Calculated properties

When monoclinic C4H4CdN4O6 (P2_1/c) is calculated with r²SCAN+rVV10, the field gradient Vzz (Cd) is -8.99 ×10²¹ V/m² and the field gradient's asymmetry (Cd) is 0.15. When Fd-3m ZnGa2O4(100) on Cmcm SnSe(010) is calculated with r²SCAN+rVV10, the shortest distance across is 2.11 Å and the interface dipole is 1.03 eV. When trigonal Mg2Al2Te2Se3 (P-3m1) is calculated with r²SCAN+rVV10, the mean electron effective mass is 0.36 electron masses. When rhombohedral Ba2NiRh (R3m) is calculated with r²SCAN+rVV10, the mean interband ε2 from 800 to 2500 nm is 22. We ran r2SCAN on orthorhombic YRh5Sb2 (Immm) and found that its absorption of a small sphere in water (400 to 700 nm) is 17 μm²/μm³ and its absorption of a small sphere in water (700 to 1350 nm) is 4.3 μm²/μm³. We ran r2SCAN on monoclinic Lu2C3N6 (C2/m) and found that its lowest optical phonon at the zone centre (negative if imaginary) is 85.18 cm⁻¹, its mean electronic relative permittivity is 4.336 and its long-wavelength refractive index (mean over directions) is 2.082. When Fe5Co3 (R-3m) is calculated with r2SCAN, the mean Bader charge (Fe) is 0.15 e and the mean Bader charge (Co) is -0.26 e. We ran r²SCAN + SOC on holes in SrInAsO (P63mc) and found that its Seebeck coefficient at 900 K (doping 1e+18 per cm³) is 611 μV/K, its Seebeck coefficient at 900 K (doping 1e+19 per cm³) is 415 μV/K, its Seebeck coefficient at 900 K (doping 1e+20 per cm³) is 235 μV/K and its Seebeck coefficient at 900 K (doping 1e+21 per cm³) is 99 μV/K. We ran r2SCAN on La2Rh3AuGa4 (P-4m2) and found that its field gradient Vzz (La) is 2.88 ×10²¹ V/m², its field gradient's asymmetry (La) is 0.07, its quadrupole coupling size (La) is 14.4 MHz and its highest NQR line (La) is 3.08 MHz. When monoclinic CsRb(SH)(SeH) (Pm) is calculated with HSE06, the calculated least direct gap is 3.85 eV and the calculated band gap with spin-orbit coupling is 3.77 eV. We ran HSE06 on trigonal Rb3Hg2F9 (P-3m1) and found that its sizes of the largest moments within atomic spheres (Hg) is 0.28 μB and its sizes of the largest moments within atomic spheres (F) is 0.23 μB. When rhombohedral GeSb2Se4 (0001) (R-3m) (top layer Se, then Sb) is calculated with r²SCAN+rVV10, the cleavage energy is 19.9 meV/Å² and the tensile surface stress averaged over directions is 0.1 N/m.